When CsCl4F (space group C2/m) is calculated with r2SCAN+rVV10, the electron density of states mass is 8.1 m_e, the effective density of conduction states at 300 K is 5.8e+20 per cm³, the distance to the next conduction band is 1.56 eV, the hole mass is 4.1 m_e, the hole density of states mass is 8.4 m_e and the effective density of valence states at 300 K is 6.1e+20 per cm³.
As measured, bulk SiO2 (amorphous) has a band gap of 8.9 eV (approximate). We ran HSE06@PBE on the (10-10) surface of SiO2 (space group R32) (4.6 Å film) and found that its calculated band gap is 5.68 eV.
When MoNb6In (space group Pm-3) is calculated with DFT-PBEsol, the phonon-limited resistivity at 300 K is 46.9 μΩ cm.
We ran r2SCAN+rVV10 shifted to the HSE06 gap on C12H16MoO7P (space group P-1) and found that its refractive index at long wavelengths is 1.86, its electronic permittivity is 3.46, its refractive index at 589 nm is 1.94, its birefringence at long wavelengths is 0.117, its birefringence at 589 nm is 0.147 and its Abbe number is 13.
When La5Zn4Ga (space group P4/mmm) is calculated with DFT-r2SCAN, the states at the Fermi level is 0.94 per eV per atom.
We ran DFT-r2SCAN on CuMnIn4S8 (space group R3m) and found that its bulk modulus is 76 GPa.
When ordered Na0.5Li0.5H (space group R-3m) is calculated with DFT-r2SCAN, the nearest neighbours (Li–H) is 2.14 Å and the nearest neighbours (Na–H) is 2.31 Å.
We ran DFT-HSE06 on a C_Si center in amorphous Si2N2O (remark: this method failed its lab check in oxides; a learned potential made the glass) and found that its standard deviation over sites of the transition level above valence band (0/-1) is 0.66 eV, its standard deviation over sites of the transition level above valence band (-1/-2) is 0.63 eV and its standard deviation over sites of the transition level above valence band (0/-2) is 0.43 eV.
We ran DFT-r2SCAN on NiRhZn4 (space group C2/m) and found that its states at the Fermi level per eV per atom of its element (Ni 3d) is 0.36, its states at the Fermi level per eV per atom of its element (Rh 4d) is 0.44 and its states at the Fermi level per eV per atom of its element (Zn 3d) is 0.009.
When Na4BaBi2 (space group R-3m) is calculated with r2SCAN+rVV10, the energy of formation is -0.69 eV/atom.
When Li4DyY3S8 (space group R-3m) is calculated with DFT-r2SCAN, the distance to the next valence band is 0.07 eV.
We ran DFT-r2SCAN on α-Na2PtO3 (space group C2/c) and found that its mean on site force constant (Na) is 83 N/m, its mean on site force constant (Pt) is 604 N/m and its mean on site force constant (O) is 210 N/m.